Computed values

Task: estimate the r2SCAN result for BaCrSe2F in P21/m.
Answer: elastic constant C46 3.2 GPa

Task: estimate the r2SCAN result for Tm6Cu16Al7 in Fm-3m (remark: metallic, and in good metals electrons carry most of the heat).
Answer: B/G ratio 1.69, compressional wave velocity 4.83 km/s, transverse elastic wave velocity v_t 2.78 km/s, mean sound speed 3.09 km/s, characteristic Debye temperature Θ 369 K and theoretical minimum κ_L 0.93 W/m·K

Task: estimate the rev-vdW-DF2 result for AuCoP in F-43m.
Answer: magnetization M 0.4 μB/atom

Q: What does r2SCAN give for Ti2Mn in I4/mmm?
A: The CIELAB lightness is 79, the a* coordinate in CIELAB color space is -2, the CIELAB b* is -1 and the C* is 2.

Q: What does r2SCAN give for HgAsO3 in P-31m?
A: The mass-specific isochoric heat capacity at 298 K is 0.282 kJ/(kg K).

Q: What does r2SCAN give for Fe2CoPdNi4 in P4/mmm?
A: The electronic density of states near the Fermi level (within about 0.2 eV) is 0.595 states/eV per atom, the spin polarisation near the Fermi level is -53.26 %, the maximum site-projected spin moment is 3.310 Bohr magnetons and the atomic orbital magnetic moment (most magnetic element) is 0.054 Bohr magnetons.

Q: What does r2SCAN+rVV10 give for IrSb3S6 in P21/m (for T = 300 K)?
A: The third- to second-order force ratio F_3/F_2 in percent at classical thermal displacements is 16, the Γ_4ph as a percentage of Γ_total for heat-carrying phonons is 10 and the percentage contribution of tunneling to thermal conductivity is 7.

Q: What does r2SCAN give for YPt4Zn8 in I4/mmm?
A: The spectral reflectance R(λ) at 450 nm is 45 %, the spectral reflectance R(λ) at 550 nm is 62 %, the spectral reflectance R(λ) at 633 nm is 69 % and the spectral reflectance R(λ) at 650 nm is 71 %.